DFT results

Calculations on BaLaNbO6Sr (space group Cm, no. 8) with HSE06 (remark: doubtful: the cell and its end members may not have kept one structure) yield a ΔH_mix relative to Ba2LaNbO6 (C2/m) and Sr2LaNbO6 (C2/m) of 4.957 meV/atom.